* Zr$_{2}$C (space group R-3m): PBEsol cell volume V (hexagonal axes, Z = 3) 151.0 Å³, volume per atom 16.78 Å³
* ordered ZnTe$_{0.5}$Se$_{0.5}$ (space group P-4m2): MACE-MPA-0 (machine-learned potential) cell volume V (8 atoms) 214.0 Å³, volume per atom 26.75 Å³
* Cs2GeIF5 (space group P-6): r2SCAN volume of the conventional unit cell (Z = 1) 250.0 Å³
* TaTi$_{3}$Co$_{12}$ (space group Immm): EAM (force field) (remark: doubtful: it relaxed to a cell whose proportions differ from the given one's by over 8%) volume of the unit cell 402.3 Å³, number of atoms in the cell 32, volume per atom 12.57 Å³